formula; symmetry; functional; calculated smallest valence-to-conduction band separation at the same k-point [eV]; calculated band gap including spin-orbit coupling [eV]
C₁₂H₁₂CdN₁₀O₂; P2₁/c; HSE06 hybrid DFT; 4.37; 4.37